{"formula": "PdNiSn", "sg": "P21/m", "xc": "HSE06 hybrid DFT", "cell volume (6 atoms) [Å³]": 93.49}
{"formula": "Nb2CrW2 intermetallic", "sg": "C2/m, monoclinic", "xc": "MACE-MPA-0 (machine-learned potential)", "cell volume [Å³]": 320.5, "number of atoms in the cell": 20}
{"formula": "Mn2NiAl3 intermetallic", "sg": "P4/mmm, tetragonal", "xc": "MACE-MPA-0 (machine-learned potential)", "cell volume [Å³]": 77.57, "number of atoms in the cell": 6}
{"formula": "Ga4Se3S", "sg": "P3m1", "xc": "r2SCAN+D3(BJ)", "cell volume [Å³]": 189.8, "number of formula units Z": 1}